Crystal; Symmetry; System; Functional; Result
B2 OsTi; -; 189Os Mössbauer spectrum; r2SCAN; "isomer shift against a source of ¹⁸⁹Ir (Os) -1.02 mm/s; quadrupole coupling (Os) 0.00 mm/s"
Sc6OsO12; R-3; 189Os Mössbauer spectrum; r2SCAN; isomer shift against a source of ¹⁸⁹Ir (Os) -1.03 mm/s
Na3OsN3; Cmcm; 189Os Mössbauer spectrum; r2SCAN; isomer shift against a source of ¹⁸⁹Ir (Os) -4.18 mm/s
Cm3Os2O10; P-1, no. 2; 189Os Mössbauer spectrum; r2SCAN; isomer shift against a source of ¹⁸⁹Ir (Os) -0.81 mm/s
Cs2ZnOsC6N6; Fm-3m, no. 225; 189Os Mössbauer spectrum; r2SCAN; "isomer shift against a source of ¹⁸⁹Ir (Os) 0.09 mm/s; quadrupole coupling (Os) 0.00 mm/s"
OsOCl3; P42/mnm, no. 136; 189Os Mössbauer spectrum; r2SCAN+rVV10; isomer shift against a source of ¹⁸⁹Ir (Os) 0.09 mm/s